[r2SCAN + SOC] PtZnLa2O6 (#12): hole-band spin splitting = 0.00 meV, valence-band spin-splitting coefficient α = 0.00 eV Å, conduction-band spin splitting = 0.00 meV, spin-splitting strength α in the conduction band = 0.00 eV Å
[r2SCAN + SOC] spinel cadmium indium selenide: hole-band spin splitting = 0.00 meV, valence-band spin-splitting coefficient α = 0.00 eV Å, conduction-band spin splitting = 0.00 meV, spin-splitting strength α in the conduction band = 0.00 eV Å
[r2SCAN + SOC] KAuSe2O8 (#12): hole-band spin splitting = 0.00 meV, valence-band spin-splitting coefficient α = 0.00 eV Å, conduction-band spin splitting = 0.00 meV, spin-splitting strength α in the conduction band = 0.00 eV Å
[r2SCAN + SOC] Bi4RuCl2 (#87): hole-band spin splitting = 0.00 meV, valence-band spin-splitting coefficient α = 0.00 eV Å, conduction-band spin splitting = 0.00 meV, spin-splitting strength α in the conduction band = 0.00 eV Å
[r2SCAN + SOC] Sr2ScSbO6 (C2/m): hole-band spin splitting = 0.00 meV, valence-band spin-splitting coefficient α = 0.00 eV Å, conduction-band spin splitting = 0.00 meV, spin-splitting strength α in the conduction band = 0.00 eV Å
[r2SCAN + SOC] Li4Be3P3O12Br sodalite: hole-band spin splitting = 0.00 meV, conduction-band spin splitting = 0.00 meV
[r2SCAN + SOC] C6H9Cl3O (#14): hole-band spin splitting = 0.00 meV, valence-band spin-splitting coefficient α = 0.00 eV Å, conduction-band spin splitting = 0.00 meV, spin-splitting strength α in the conduction band = 0.00 eV Å
[r2SCAN + SOC] Nb5LaK2O15 (#127): hole-band spin splitting = 0.00 meV, valence-band spin-splitting coefficient α = 0.00 eV Å, conduction-band spin splitting = 0.00 meV, spin-splitting strength α in the conduction band = 0.00 eV Å